{"formula": "HfSnO4", "sg": "Pmn21", "xc": "r²SCAN", "unit cell volume [Å³]": 148.1, "number of atoms in the cell": 12}